DFT (PBEsol) predicts that orthorhombic ordered Hf0.25Ti0.75C in Cmmm has a unit cell volume (16 atoms) of 168.1 Å³ and a volume per atom of 10.51 Å³.
rigid-ion Morse (force field) gives BaTiO3 in R-3 a unit cell volume (hexagonal axes, Z = 6) of 447.2 Å³.
r2SCAN meta-GGA gives MoPt12In3 in P4/mmm a unit cell volume (16 atoms) of 255.2 Å³.
r2SCAN meta-GGA gives Na2LaBiS4 in P2/m a unit cell volume (8 atoms) of 197.8 Å³.
OFR2 gives CrVO4-type InPO4 (remark: doubtful: it relaxed to a cell whose proportions differ from the given one's by over 8%) a unit cell volume of 273.6 Å³ and a number of atoms in the cell of 24.
r²SCAN+U predicts that triclinic As2 Cr1 O7 Rb1 in P-1 has a unit cell volume of 318.1 Å³ and a number of formula units Z of 2.
r2SCAN meta-GGA predicts that CaBi2TcO6 in P21/c has a unit cell volume (Z = 2) of 273.2 Å³ and a volume per atom of 13.66 Å³.
rev-vdW-DF2 predicts that IrSi2 in Cmce has a unit cell volume of 357.4 Å³ and a number of atoms in the cell of 24.
DFT-LDA predicts that hexagonal N1 Nd1 in P6_3mc has a unit cell volume (4 atoms) of 76.44 Å³ and a volume per atom of 19.11 Å³.
r2SCAN meta-GGA gives tetragonal Al4 Ni1 in I4/m a unit cell volume of 142.5 Å³ and a number of atoms in the cell of 10.
r²SCAN+U gives triclinic C16 Fe15 In1 O48 in P-1 a unit cell volume of 796.8 Å³, a number of formula units Z of 1 and a volume per atom of 9.960 Å³.
HSE06 hybrid DFT gives orthorhombic Cr1 Nb1 Ta1 in Imma a unit cell volume of 195.1 Å³, a number of atoms in the cell of 12 and a volume per atom of 16.25 Å³.
DFT (PBEsol) predicts that Zr2O in P-3m1 has a unit cell volume (3 atoms) of 47.21 Å³.
DFT (PBEsol) gives rhombohedral Na1 O3 Ta1 in R3c a unit cell volume (hexagonal axes) of 355.8 Å³ and a number of formula units Z of 6.
MACE-MPA-0 (machine-learned potential) gives trigonal C2 Si1 in P3m1 a unit cell volume of 54.03 Å³ and a number of formula units Z of 2.
r2SCAN meta-GGA gives trigonal Al2 C2 Ta1 Ti3 in P3m1 a unit cell volume of 111.4 Å³, a number of atoms in the cell of 8 and a volume per atom of 13.92 Å³.
DFT (PBEsol) gives tetragonal Ag2 Al1 Cu1 Te4 in I-4 a unit cell volume (Z = 2) of 453.7 Å³ and a volume per atom of 28.36 Å³.
r²SCAN+D3(BJ) predicts that Cd2HgO3 in Cc has a unit cell volume of 332.8 Å³, a number of atoms in the cell of 24 and a volume per atom of 13.87 Å³.
DFT (PBE) gives monoclinic ordered Ge0.5Sn0.5O2 in P2_1/c a unit cell volume of 133.3 Å³, a number of atoms in the cell of 12 and a volume per atom of 11.11 Å³.
r2SCAN meta-GGA predicts that Fe2Al5Ge3 in P3m1 has a unit cell volume of 1341 Å³, a number of formula units Z of 8 and a volume per atom of 16.76 Å³.
r²SCAN+rVV10 gives rhombohedral Co6 V7 in R-3m a unit cell volume (hexagonal axes) of 451.5 Å³, a number of formula units Z of 3 and a volume per atom of 11.58 Å³.
r2SCAN meta-GGA predicts that orthorhombic Au1 Na3 O2 in Ibam has a unit cell volume of 347.3 Å³ and a number of formula units Z of 4.
PBE+D3(BJ) gives tetragonal Be2 C1 Li2 S1 in P4mm a unit cell volume of 59.19 Å³ and a number of formula units Z of 1.
optPBE-vdW predicts that BaCuGaGe2 in I-4m2 has a unit cell volume (Z = 2) of 221.3 Å³ and a volume per atom of 22.13 Å³.
r2SCAN meta-GGA predicts that Nd5Se2S2 in R-3m has a unit cell volume (hexagonal axes, 27 atoms) of 733.3 Å³.
SevenNet-0 (machine-learned potential) gives orthorhombic Mg1 Nb2 O6 in Cmmm a unit cell volume of 430.2 Å³, a number of atoms in the cell of 36 and a volume per atom of 11.95 Å³.
PET-OMat-S (machine-learned potential) gives orthorhombic Co2 Ni1 Si3 Ti3 in Amm2 a unit cell volume (18 atoms) of 234.8 Å³ and a volume per atom of 13.04 Å³.
DFT (PBEsol) gives tetragonal Mo1 V1 in P4/nmm a unit cell volume (Z = 2) of 56.21 Å³.
r²SCAN+rVV10 gives trigonal Cd1 Mg1 Te2 in P3m1 a unit cell volume of 136.1 Å³, a number of formula units Z of 1 and a volume per atom of 34.03 Å³.
DFT (PBEsol) predicts that Ta2V3C2N3 in P-6m2 has a unit cell volume of 95.89 Å³ and a number of formula units Z of 1.
r2SCAN meta-GGA predicts that rhombohedral Gd1 Lu1 O3 in R-3 has a unit cell volume (hexagonal axes) of 434.7 Å³ and a number of formula units Z of 6.
r2SCAN meta-GGA predicts that Ba2RuTaO6 in Fm-3m has a unit cell volume of 533.0 Å³ and a number of atoms in the cell of 40.